First-principles data

* Al₅Mn₃ [Cmmm]: DFT (PBEsol) average DOS within approximately ±0.4 eV of the Fermi level 0.549 states/eV per atom, maximum spin magnetic moment on a single atom 2.297 μB
* C₂₈H₁₅N₅ [P1̄], at 1.5 GPa: r2SCAN+D3(BJ) average DOS within approximately ±0.4 eV of the Fermi level 0.094 states/eV per atom
* Cd₆S₅Se [P3̄m1]: DFT (PBEsol) average DOS within approximately ±0.4 eV of the Fermi level 0.146 states/eV per atom, isotropic shear modulus μ (Hill approximation) 36.33 GPa, E_Hill 94.94 GPa, elastic constant C11 127.9 GPa, elastic constant C12 57.37 GPa, elastic constant C13 60.09 GPa
* Au3Cu [Pm-3m], Hg substituting for Au, 4.17% Hg: HSE06 hybrid DFT average DOS within approximately ±0.4 eV of the Fermi level 0.249 states/eV per atom
* NiCoSi [Pnma]: mTASK average DOS within approximately ±0.4 eV of the Fermi level 0.729 states/eV per atom
* MoNbSe₄ [P3̄m1], +0.75% uniaxial strain along [11-20]: rev-vdW-DF2 average DOS within approximately ±0.4 eV of the Fermi level 0.413 states/eV per atom, E_strain 0.460 meV atom⁻¹, uniaxial stress (tension positive) 1.038 GPa
* Rh₂Mg₂Sr [I4/mmm], substitutional Al impurity at the Mg site, 1 in 10: r2SCAN meta-GGA average DOS within approximately ±0.4 eV of the Fermi level 0.384 states/eV per atom
* Pt5Cu2Ga [Pbam], Pd substituting for Cu, 1 in 8: HSE06 hybrid DFT average DOS within approximately ±0.4 eV of the Fermi level 0.415 states/eV per atom
* HfZr5Ru4 [P4/mmm], Pt substituting for Ru (site 1 of 2), 25% Pt: TPSS average DOS within approximately ±0.4 eV of the Fermi level 0.703 states/eV per atom
* In₂Ni₃PdZr₂ [P4̄m2], substitutional Y impurity at the Zr site, 1 in 8: N12 average DOS within approximately ±0.4 eV of the Fermi level 0.699 states/eV per atom
* La10In3Sb3 [P-62m], neutral In interstitial, 32-atom cell: r2SCAN+rVV10 average DOS within approximately ±0.4 eV of the Fermi level 0.940 states/eV per atom
* ZrHf₂C₃ [C2/m]: HSE06 hybrid DFT average DOS within approximately ±0.4 eV of the Fermi level 0.103 states/eV per atom